Calculated properties

Within r2SCAN+SOC, free holes in monoclinic ThZr$_{2}$F$_{12}$ in C2/m, No. 12 (remark: The holes are so heavy that they may hop rather than move in bands, which the calculation assumes) is found to have a highest power factor over relaxation time (300 K) of 7.9 ×10¹⁰ W/(m K² s), a highest power factor over relaxation time (600 K) of 7.1 ×10¹⁰ W/(m K² s) and a highest power factor over relaxation time (900 K) of 6.3 ×10¹⁰ W/(m K² s).